Calculated properties

LaNiPtGa2 [P4/nmm, tetragonal] was studied in r2SCAN meta-GGA, where its unsigned quadrupole coupling constant (QCC) of Ni equals 8.11 MHz and its Ni NQR frequency ν_NQR (highest line) equals 4.05 MHz.
Within r2SCAN meta-GGA, Sc3MgN [C2/m, monoclinic] is found to have an unsigned quadrupole coupling constant (QCC) of N of 0.396 MHz and a N NQR frequency ν_NQR (highest line) of 0.320 MHz.
CsScInTe3 [P21/m] was studied in r2SCAN+rVV10, where its unsigned quadrupole coupling constant (QCC) of Sc equals 5.90 MHz, its Sc NQR frequency ν_NQR (highest line) equals 1.25 MHz, its electric field gradient V_zz at In equals 3.33 ×10²¹ V/m², its In-site field-gradient asymmetry parameter equals 0.66, its unsigned quadrupole coupling constant (QCC) of In equals 62.2 MHz and its In NQR frequency ν_NQR (highest line) equals 9.99 MHz.
Within r2SCAN meta-GGA, Bi2CuAlS5 [Cmc21] is found to have an unsigned quadrupole coupling constant (QCC) of Al of 3.72 MHz and an Al NQR frequency ν_NQR (highest line) of 1.00 MHz.
Within r2SCAN meta-GGA, SrMgPdGa2 [Imm2, orthorhombic] is found to have an unsigned quadrupole coupling constant (QCC) of Mg of 2.21 MHz, a Mg NQR frequency ν_NQR (highest line) of 0.602 MHz, an electric field gradient V_zz at Pd of 9.24 ×10²¹ V/m², a Pd-site field-gradient asymmetry parameter of 0.02, an unsigned quadrupole coupling constant (QCC) of Pd of 147 MHz and a Pd NQR frequency ν_NQR (highest line) of 44.2 MHz.
LuCoIr2B2 [Cmmm, orthorhombic] was studied in r2SCAN meta-GGA, where its unsigned quadrupole coupling constant (QCC) of Co equals 13.1 MHz, its Co NQR frequency ν_NQR (highest line) equals 2.75 MHz and its B-site field-gradient asymmetry parameter equals 0.11.
Within r2SCAN meta-GGA, KHgZnF6 [P-31c, trigonal] is found to have an unsigned quadrupole coupling constant (QCC) of Zn of 3.72 MHz, a Zn NQR frequency ν_NQR (highest line) of 1.11 MHz, an electric field gradient V_zz at F of 11.7 ×10²¹ V/m² and a F-site field-gradient asymmetry parameter of 0.62.
Within r2SCAN+rVV10, BiCl2F [Immm, orthorhombic] is found to have an unsigned quadrupole coupling constant (QCC) of Cl of 18.5 MHz, a Cl NQR frequency ν_NQR (highest line) of 9.55 MHz, an electric field gradient V_zz at F of 10.7 ×10²¹ V/m² and a F-site field-gradient asymmetry parameter of 0.01.
Within r2SCAN meta-GGA, ScMgZnAl [Pmmm] is found to have an unsigned quadrupole coupling constant (QCC) of Mg of 6.34 MHz, a Mg NQR frequency ν_NQR (highest line) of 1.90 MHz, an electric field gradient V_zz at Zn of 2.26 ×10²¹ V/m², a Zn-site field-gradient asymmetry parameter of 0.79, an unsigned quadrupole coupling constant (QCC) of Zn of 6.67 MHz and a Zn NQR frequency ν_NQR (highest line) of 1.83 MHz.
LaGaSnGe [Pmmm, orthorhombic] was studied in r2SCAN meta-GGA, where its unsigned quadrupole coupling constant (QCC) of Ge equals 59.3 MHz and its Ge NQR frequency ν_NQR (highest line) equals 9.70 MHz.
Within r2SCAN+U, FeSnSbO6 [P-31c, trigonal] is found to have an unsigned quadrupole coupling constant (QCC) of Sb of 61.9 MHz, a Sb NQR frequency ν_NQR (highest line) of 18.6 MHz, an electric field gradient V_zz at O of -10.8 ×10²¹ V/m², an O-site field-gradient asymmetry parameter of 0.34, an unsigned quadrupole coupling constant (QCC) of O of 6.71 MHz and an O NQR frequency ν_NQR (highest line) of 1.97 MHz.
CaLaRh2In4 [Amm2] was studied in r2SCAN meta-GGA, where its unsigned quadrupole coupling constant (QCC) of La equals 29.3 MHz and its La NQR frequency ν_NQR (highest line) equals 5.90 MHz.
BaTiGeO5 [C2/c] was studied in r2SCAN meta-GGA, where its unsigned quadrupole coupling constant (QCC) of Ti equals 58.4 MHz, its Ti NQR frequency ν_NQR (highest line) equals 12.1 MHz, its electric field gradient V_zz at Ge equals -1.44 ×10²¹ V/m², its Ge-site field-gradient asymmetry parameter equals 0.23, its unsigned quadrupole coupling constant (QCC) of Ge equals 6.82 MHz and its Ge NQR frequency ν_NQR (highest line) equals 1.13 MHz.
Within r2SCAN meta-GGA, Ca2NiRhGe2 [P-4m2, tetragonal] is found to have an unsigned quadrupole coupling constant (QCC) of Ge of 4.61 MHz and a Ge NQR frequency ν_NQR (highest line) of 0.710 MHz.
Within r2SCAN meta-GGA, MgZn10Ga2 [Fmmm] is found to have an unsigned quadrupole coupling constant (QCC) of Ga of 9.44 MHz and a Ga NQR frequency ν_NQR (highest line) of 4.79 MHz.